Calculated properties

Calculations on C8H18Cl6N10P6 (space group P-1) with r2SCAN+rVV10 yield a distance to the next valence band of 0.00 eV.